Within r2SCAN+rVV10 with HSE06 band edges, Aem2 Ta3S2(010) on Cmc21 Si2N2O(100) (remark: this method failed a lab check: a barrier's change between two metals on one substrate) is found to have an electron barrier of 3.67 eV and a hole barrier of 2.98 eV.
Within r2SCAN+U, NiGeF6 (No. 148) (600 K) is found to have a frequency below which heat is carried in 100 nm grains (50%) of 76 cm-1 and a frequency below which heat is carried in 100 nm grains (90%) of 201 cm-1.
SnMn2CaO6 (No. 146) (600 K) was studied in r2SCAN+U, where its lattice thermal conductivity (a) equals 4.0 W/(m K), its lattice thermal conductivity (b) equals 4.0 W/(m K) and its lattice thermal conductivity (c) equals 2.9 W/(m K).
Rb2U3NpO12 (C2/m) was studied in r2SCAN+U, where its energy above hull equals 55 meV/atom and its density equals 6.10 g/cm³.
SnCl3Br (No. 31) (4.5 GPa) was studied in HLE16, where its theoretical smallest direct gap equals 3.151 eV.
C12H18Cl4N2OZn (No. 2) was studied in r2SCAN+rVV10, where its field gradient Vzz (Zn) equals 1.81 ×10²¹ V/m², its field gradient's asymmetry (Zn) equals 0.71, its quadrupole coupling size (Zn) equals 5.34 MHz, its highest NQR line (Zn) equals 1.48 MHz, its field gradient Vzz (O) equals -12.7 ×10²¹ V/m² and its field gradient's asymmetry (O) equals 0.89.
Within DFT (r2SCAN), Ni2NbP2 (No. 164) is found to have a states at the Fermi level per eV per atom of its element (Nb 4d) of 0.81, a states at the Fermi level per eV per atom of its element (Ni 3d) of 0.73 and a states at the Fermi level per eV per atom of its element (P 3p) of 0.29.
MoCoSr2O6 (No. 2) was studied in r2SCAN+U, where its electrons per atom (filled shells, Co 3d) equals 7.1, its band centre from the valence band top (filled shells, Co 3d) equals -2.63 eV, its electrons per atom (filled shells, Mo 4d) equals 3.3, its band centre from the valence band top (filled shells, Mo 4d) equals -5.01 eV, its electrons per atom (filled shells, O 2p) equals 5.1 and its band centre from the valence band top (filled shells, O 2p) equals -2.96 eV.
Within DFT (r2SCAN), Mn2CrSe3S (Cm) is found to have an energy of formation of -0.87 eV/atom.
Sn2Si3 (Imm2) (at 6 GPa) was studied in hybrid DFT (HSE06), where its density of states within about 0.2 eV of the Fermi level equals 0.029 states/eV per atom.
Within hybrid DFT (HSE06), InIrHfMg (No. 216) is found to have a lowest optical phonon at the zone centre (negative if imaginary) of 73.27 cm⁻¹.
Within RPBE, lanthanum hexaboride (No. 221) is found to have an elastic constant C33 of 454 GPa, an elastic constant C44 of 84.0 GPa and an elastic constant C66 of 84.0 GPa. As measured, it has a C44 of 90.1 GPa (single crystal, 300 K, sound velocity).
Hf3NbC4 (Pm-3m) was studied in DFT (r2SCAN), where its energy of formation equals -1.04 eV/atom.
Within DFT (PBEsol), antiperovskite AlSc3C is found to have a density of 3.24 g/cm³, an energy above competing phases of -121 meV/atom and a states at Fermi level of 0.13 per eV per atom.
Within r2SCAN+rVV10, MgSb (No. 61) is found to have a nearest neighbours (Mg–Sb) of 2.84 Å.
AuZr3C2 (No. 194) was studied in DFT (r2SCAN) (remark: metallic, and in good metals electrons carry most of the heat), where its longitudinal sound speed equals 5.49 km/s, its transverse sound speed equals 2.88 km/s, its mean sound speed equals 3.22 km/s, its Debye temperature equals 382 K and its minimum lattice thermal conductivity equals 1.0 W/(m K).
Zr3PoCl7 (No. 1) was studied in r2SCAN+rVV10, where its mean Bader basin volume (Zr) equals 14.3 Å³, its mean Bader basin volume (Po) equals 44.4 Å³ and its mean Bader basin volume (Cl) equals 30.0 Å³.
Li2BaSnO4 (I-42m) was studied in rigid-ion Morse (force field), where its lowest optical phonon at the zone centre (negative if imaginary) equals 127.8 cm⁻¹.
Within r2SCAN+rVV10, the (100) surface plane of SiSF8 (No. 81) is found to have a surface ionization energy of 9.42 eV.
Within hybrid DFT (HSE06), a neutral vacancy on the Te sublattice in Ga2BaSe2Te2 (No. 66) (42-atom host supercell) is found to have a theoretical widest gap near the Fermi level of 1.817 eV and a theoretical gap between filled and empty levels of 1.817 eV.
La2As4O8BrCl (No. 139) was studied in DFT (r2SCAN), where its volume equals 15.3 Å³/atom.
C20H12FeN8Pd (No. 2) was studied in r2SCAN+rVV10, where its mean Bader basin volume (Fe) equals 7.5 Å³, its mean Bader basin volume (Pd) equals 20.0 Å³, its mean Bader basin volume (C) equals 10.8 Å³, its mean Bader basin volume (N) equals 14.8 Å³ and its mean Bader basin volume (H) equals 6.6 Å³.
CrY2O6 (No. 121) was studied in DFT (r2SCAN), where its highest polar longitudinal frequency equals 1049 cm-1.
Within r2SCAN, intrinsic part, bands filled at 300 K, NbTiO4 (No. 65) (remark: without its moments) is found to have a spin Hall conductivity in r2SCAN with the spin along its own flow of 42 ħ/e S/cm and a spin Hall conductivity in r2SCAN of -26 ħ/e S/cm.